When Ti<sub>2</sub>PtAl<sub>3</sub> (Cmmm, no. 65) is calculated with PBEsol+DMFT, the electronic heat capacity coefficient γ is 12.984 mJ/(mol K²).

When Cd<sub>6</sub>Ni<sub>2</sub>Pt (P-3m1, no. 164) is calculated with PBEsol+DMFT, the electronic heat capacity coefficient γ is 11.727 mJ/(mol K²).

We ran PBEsol+DMFT on FeV<sub>2</sub>S<sub>6</sub> (C2/m, no. 12) and found that its electronic heat capacity coefficient γ is 8.892 mJ/(mol K²).

We ran PBEsol+DMFT on NiCuAs (F-43m, no. 216) and found that its electronic heat capacity coefficient γ is 4.545 mJ/(mol K²).

When a (110)-oriented surface of RhCo<sub>4</sub>Ga<sub>5</sub> (P4/mmm, no. 123) (6.1-Å-thick slab) is calculated with PBEsol+DMFT, the electronic heat capacity coefficient γ is 33.21 mJ/(mol K²).

When IrCo<sub>5</sub>Ag<sub>2</sub> (Amm2, no. 38) (-1% uniaxial deformation along [001]) is calculated with PBEsol+DMFT, the electronic heat capacity coefficient γ is 239.20 mJ/(mol K²).

We ran PBEsol+DMFT on a (001)-oriented surface of TiTaSn (I4/mmm, no. 139) (7.3-Å-thick slab) and found that its electronic heat capacity coefficient γ is 6.195 mJ/(mol K²).

When Co<sub>5</sub>Al (P-62m, no. 189) is calculated with PBEsol+DMFT, the electronic heat capacity coefficient γ is 62.22 mJ/(mol K²).

We ran PBEsol+DMFT on MgLuNi<sub>2</sub>P<sub>2</sub> (P-3m1, no. 164) (in the unit cell of MgLaNi<sub>2</sub>P<sub>2</sub>) and found that its electronic heat capacity coefficient γ is 11.934 mJ/(mol K²).

We ran PBEsol+DMFT on TiPtGe (P-6m2) and found that its electronic heat capacity coefficient γ is 4.353 mJ/(mol K²).

When MnAl<sub>2</sub>Ga (P4<sub>2</sub>/mnm, no. 136) is calculated with PBEsol+DMFT, the electronic heat capacity coefficient γ is 14.372 mJ/(mol K²).

When PtPdTe3S (Cm) is calculated with PBEsol+DMFT, the electronic heat capacity coefficient γ is 7.374 mJ/(mol K²).

We ran PBEsol+DMFT on 1T-vanadium diselenide (VSe2) (-2% uniaxial deformation along [0001]) and found that its electronic heat capacity coefficient γ is 12.441 mJ/(mol K²).

When a film, in (001) orientation, of NiCuTe (slab thickness of about 12 Å, indexed in the ordered cell, Cu atoms nearest the surface replaced with Ag) is calculated with PBEsol+DMFT, the electronic heat capacity coefficient γ is 6.621 mJ/(mol K²).

We ran PBEsol+DMFT on nickel trialuminide (NiAl3) (Cmcm, no. 63) and found that its electronic heat capacity coefficient γ is 2.868 mJ/(mol K²).

When In<sub>3</sub>Au<sub>2</sub>Co<sub>2</sub>Sb<sub>3</sub> (P3m1, no. 156) is calculated with PBEsol+DMFT, the electronic heat capacity coefficient γ is 17.31 mJ/(mol K²).